Simulation summary

La5In4Ga (P4/mmm) / r²SCAN / stiffness coefficient c11 66.4 GPa / stiffness coefficient c12 42.8 GPa / stiffness coefficient c13 47.6 GPa / stiffness coefficient c33 62.6 GPa / stiffness coefficient c44 39.3 GPa / stiffness coefficient c66 41.8 GPa
Ti2V2In (I4/mmm) / r²SCAN / reflectance trough wavelength 390 nm / reflectance at the dip 51 %